DFT results

r2SCAN meta-GGA gives the cesium barium palladium silicide CsBa2Pd2Si15 in R3 a magnetic moment of 0.00 μB/atom. r2SCAN+rVV10 gives intermetallic Hg2Zn in P63/mmc a magnetic moment of 0.00 μB/atom. DFT (PBEsol) gives MnPtNi4 in Cmmm (-0.75% uniaxial strain along [100]) a magnetic moment of 1.00 μB/atom. r2SCAN meta-GGA gives intermetallic Y8Cu in P-62m a magnetic moment of 0.00 μB/atom. BEEF-vdW gives intermetallic CoGa3 in P42/mnm a magnetic moment of 0.00 μB/atom. r2SCAN meta-GGA gives 8-manganese tetraphosphide in C2/c a magnetic moment of 0.00 μB/atom. r2SCAN meta-GGA predicts that the tantalum vanadium carbide TaVC2 in R-3m has a magnetic moment of 0.00 μB/atom. r2SCAN meta-GGA predicts that Hf2MoTi2S5Se5 in Cm has a magnetic moment of 0.12 μB/atom. r2SCAN+rVV10 gives ReOF3 in P42/mnm a magnetic moment of 0.00 μB/atom. rMS-RPBEl predicts that intermetallic V6Mn4CoPd in I4/mmm (remark: doubtful) has a magnetic moment of 0.13 μB/atom. DFT (PBEsol) gives intermetallic IrNiPd4 in Amm2 a magnetic moment of 0.32 μB/atom. r2SCAN meta-GGA predicts that intermetallic Cr3Rh4 in C2/m has a magnetic moment of 0.29 μB/atom. r2SCAN+rVV10 predicts that SnVS3Se in P3m1 has a magnetic moment of 0.17 μB/atom. HSE06 hybrid DFT gives a (100) film of Fe3Ir8 (about 8 Å thick ({510} on the underlying cubic axes), with Co for the outermost Ir) a magnetic moment of 1.17 μB/atom. r2SCAN+U predicts that KUSiO5 in C2/c has a magnetic moment of 0.00 μB/atom. PBEsol+SOC predicts that ErIrSi3 in I4mm (+1.6% uniaxial strain along [001], other dimensions held) has a magnetic moment of 0.48 μB/atom. r2SCAN+U gives the strontium nickel indium oxide Sr3NiInO6 in C2/c a magnetic moment of 0.09 μB/atom. SCAN+rVV10 predicts that intermetallic Mn2Pd3Ag4Au2 in C2/m (FM spin arrangement) has a magnetic moment of 0.82 μB/atom. r2SCAN meta-GGA predicts that the lanthanum iridium gold carbide La8IrAu2C in P-1 has a magnetic moment of 0.08 μB/atom. r2SCAN+rVV10 predicts that CrP4 in C2/c (remark: in its own antiferromagnetic order) has a magnetic moment of 0.00 μB/atom. DFT (PBEsol) predicts that the rubidium praseodymium selenide RbPrSe2 in R-3m (under an applied pressure of 0.5 GPa) has a magnetic moment of 0.50 μB/atom. r2SCAN meta-GGA predicts that intermetallic CaZrZn in I4/mmm has a magnetic moment of 0.00 μB/atom. r2SCAN+rVV10 predicts that the cesium gold iodide Cs3AuI2 in Amm2 has a magnetic moment of 0.00 μB/atom. r2SCAN meta-GGA gives intermetallic TiMn2Ga5 in I4/mmm a magnetic moment of 0.74 μB/atom. r2SCAN+rVV10 gives Fe3Sb2O4Br4 in Cmce a magnetic moment of 0.00 μB/atom. r2SCAN meta-GGA predicts that K2PtCl6-type Rb2MoBr6 has a magnetic moment of 0.22 μB/atom. r2SCAN meta-GGA predicts that MnCoPd2Ni2 in P2/m (+0.75% uniaxial strain along [010]) has a magnetic moment of 1.30 μB/atom. r2SCAN meta-GGA predicts that the uranium platinum germanide UPt2Ge2 in P4/nmm has a magnetic moment of 0.00 μB/atom. r2SCAN meta-GGA predicts that TmCo4B in P6/mmm (remark: 4f moments left out; the magnetic order is undecided) has a magnetic moment of 0.75 μB/atom. HSEsol gives Ti2Au3 in C2/m a magnetic moment of 0.52 μB/atom. r2SCANh gives HgB2Se2 in P-3m1 a magnetic moment of 0.00 μB/atom. r2SCAN+rVV10 gives the iron gold arsenide Fe2Au5As3 in Cmc21 a magnetic moment of 0.00 μB/atom.